## CoVB3 (Cmcm)
r²SCAN results
density: 5.65 g/cm³
energy above competing phases: 341 meV/atom
cohesive energy: 5.83 eV/atom
states at Fermi level: 0.42 per eV per atom

## WReCo2Si2 (Imm2)
r²SCAN results
density: 12.80 g/cm³
cohesive energy: 6.04 eV/atom
states at Fermi level: 0.53 per eV per atom

## YBr4O4Cl (P-1)
r2SCAN+rVV10 results
density: 3.95 g/cm³
cohesive energy: 3.10 eV/atom

## RbTiCl3 (Cmcm)
r2SCAN+U+rVV10 results
density: 3.04 g/cm³
energy above competing phases: -57 meV/atom

## BiO2 (C2/c)
GGA-PBE results
density: 8.47 g/cm³
energy above competing phases: 28 meV/atom
cohesive energy: 3.90 eV/atom

## AuRbTe (Pmma)
r2SCAN+rVV10 results
density: 6.41 g/cm³
energy above competing phases: -53 meV/atom
cohesive energy: 3.12 eV/atom

## CuCsO2 (Cmcm)
r²SCAN results
density: 4.33 g/cm³
energy above competing phases: -81 meV/atom
cohesive energy: 3.71 eV/atom

## LiRhB (P63/mmc)
r²SCAN results
density: 4.97 g/cm³
cohesive energy: 4.59 eV/atom
states at Fermi level: 0.26 per eV per atom